DFT results

| crystal | space group | method | result |
|---|---|---|---|
| yttrium nickel silicide (YNi2Si) | Pnma | r²SCAN | volume of the unit cell (Z = 4) 240.5 Å³ |
| Ta2PdNiSi4 | Pm | r²SCAN | volume of the conventional unit cell 116.8 Å³; number of atoms in the cell 8 |
| yttrium hafnium arsenide (Y2HfAs3) | C2/m | BEEF-vdW | unit cell volume (12 atoms) 275.3 Å³ |
| Co3RhIr12 | P4/mmm | r²SCAN | cell volume (Z = 1) 218.9 Å³; volume per atom 13.68 Å³ |
| thallium thorium telluride (Tl2ThTe3) | P63/mcm | r2SCAN+rVV10 | volume of the conventional unit cell (24 atoms) 891.6 Å³ |
| magnesium beryllium tin telluride (Mg8Be7SnTe16) | I-4 | HSEsol | unit cell volume 1804 Å³; number of formula units Z 2 |
| NiIr3 | Pm-3m | r²SCAN | conventional cell volume 54.16 Å³; number of formula units Z 1; volume per atom 13.54 Å³ |
| SrAl2 | Imma | TM | unit cell volume (12 atoms) 291.0 Å³ |
| Na4Mn4PAs3 | Pmm2 | GGA-PBEsol | unit cell volume (12 atoms) 206.1 Å³; volume per atom 17.17 Å³ |
| Mo2Au2CO2 | R-3m | r²SCAN | unit-cell volume (hexagonal axes) 556.5 Å³; number of atoms in the cell 42 |
| BaGeF4 | Amm2 | r²SCAN | cell volume (12 atoms) 217.1 Å³; volume per atom 18.09 Å³ |
| GeSiC2 | R3m | PET-OMAD-S+D3(BJ) (machine-learned potential) | conventional cell volume (hexagonal axes) 135.3 Å³; number of formula units Z 3 |
| sodium copper manganese oxide (NaCuMn2O6) | Cmcm | r2SCAN+rVV10 | cell volume 836.8 Å³; number of formula units Z 8; volume per atom 10.46 Å³ |
| BP | P3m1 | r²SCAN | volume of the unit cell (Z = 5) 116.7 Å³ |
| niobium molybdenum nitride (Nb3MoN2) | P3m1 | r2SCAN+rVV10 | unit cell volume (6 atoms) 79.52 Å³ |
| intermetallic HfNi4Ag | F-43m | HSE | unit cell volume 309.0 Å³; number of formula units Z 4 |